Computed values

Crystal & Symmetry & Case & Theory & Energy relative to the P1 order with 71% unlike pairs [meV/atom] \\
\hline
AlGaSTeSe & #1 & P1-type order, 43% pairs of dissimilar atoms & PET-OMAD-S (machine-learned potential) & 4.659 \\